* CuO5Si2 (Pmma): r2SCAN+U volume per atom 12 Å3/atom
* Co3Rh2NiAl6 (Immm): hybrid DFT (HSE06) volume per atom 12 Å3/atom